First-principles data

Task: estimate the PBEsol result for HfGe$_3$O$_8$ in Immm.
Answer: transverse speed of sound in a polycrystal 3.993 km/s and elastic Debye temperature 610.4 K